* LiBeSi [P63/mmc]: DFT-PBE volume of the conventional unit cell (6 atoms) 75.48 Å³, volume per atom 12.58 Å³
* TiRuPtZn [F-43m]: DFT (r2SCAN) volume of the conventional unit cell (Z = 4) 226.6 Å³
* ZrCu2Ga [Fm-3m]: DFT (LDA) volume of the conventional unit cell (16 atoms) 225.8 Å³
* Rb4Sr4AsPBi2 [I4mm]: DFT-PBEsol volume of the conventional unit cell 999.6 Å³, number of formula units Z 2
* Bi8CuSi7O28 [P1]: r2SCANh volume of the conventional unit cell 595.8 Å³, number of atoms in the cell 44
* MgZnO2 [P4/mmm]: DFT-PBE volume of the conventional unit cell (4 atoms) 39.55 Å³
* FeGa2Ge [P42/mnm]: DFT (r2SCAN) volume of the conventional unit cell (16 atoms) 252.8 Å³
* MgCr2O4 [Cmcm]: B3LYP volume of the conventional unit cell (Z = 4) 267.1 Å³